DFT results

Calculations on La2MnTcO6 [R-3] with r2SCAN+U yield a ΔE$_{f}$ of -2.91 eV per atom. Calculations on tetragonal Ti$_{3}$SnH$_{2}$ [P4$_{2}$/mmc] with r2SCAN yield a ΔE$_{f}$ of -0.48 eV per atom.